DFT results

With GGA-PBEsol, we obtain for Na2PtTe2 [Cmc21] a compression modulus of 26 GPa.
Calculations on Y6V5SiO24 [I-4m2] with r²SCAN+U yield a compression modulus of 140 GPa.
With r²SCAN, we obtain for Nb2P4O15 [P2_1] a compression modulus of 40 GPa.
With HSE06+D3(BJ), we obtain for ZrTiGeS6 [P3m1] a compression modulus of 48 GPa.
With r²SCAN, we obtain for ZrAgZn2 [P4/mmm] a compression modulus of 108 GPa.
With r²SCAN+U, we obtain for MgFeGeO4 [Imma] a compression modulus of 181 GPa.
Calculations on CaBi2O4 [Fd-3m] with MACE-MPA-0+D3(BJ) (machine-learned potential) yield a compression modulus of 106 GPa.
With r²SCAN, we obtain for TiV [Pm-3m] a compression modulus of 121 GPa.
With r²SCAN, we obtain for La3CuAu2 [Cmmm] a compression modulus of 65 GPa.
With PET-MAD-S 1.6 (machine-learned potential), we obtain for HfPd2Mg [P6_3/mmc] a compression modulus of 118 GPa.
With MACE-MPA-0 (machine-learned potential), we obtain for ScCo2Mg [Cmcm] a compression modulus of 105 GPa.
Calculations on Al2Sn2Se5 [C2/m] with r²SCAN+rVV10 yield a compression modulus of 29 GPa.
With r²SCAN, we obtain for Zr4InAsN2 [P-6m2] a compression modulus of 153 GPa.
With r²SCAN+rVV10, we obtain for CdC4N2H4Cl2 [C2/m] a compression modulus of 24 GPa.
With r²SCAN+rVV10, we obtain for C14H8N2O6U [P-1] a compression modulus of 26 GPa.
With MACE-MPA-0+D3(BJ) (machine-learned potential), we obtain for AlInSi2S6 [P312] a compression modulus of 32 GPa.
With r²SCAN, we obtain for Mg6MnSe8 [Fm-3m] a compression modulus of 58 GPa.
Calculations on CaHf2Zr3N6 [C2/m] with r²SCAN yield a compression modulus of 239 GPa.
With r²SCAN, we obtain for ScNiC [P4_2/mmc] a compression modulus of 162 GPa.
With r²SCAN+rVV10, we obtain for CuIn3Sb2Te2 [P-4m2] a compression modulus of 49 GPa.
Calculations on LaYGaSn [Amm2] with r²SCAN yield a compression modulus of 64 GPa.
Calculations on AlVO4 [Cmcm] with r²SCAN yield a compression modulus of 122 GPa.
With r²SCAN, we obtain for CaFeB4 [Pbam] a compression modulus of 182 GPa.
Calculations on BaIr2O6 [R3] with r²SCAN yield a compression modulus of 90 GPa.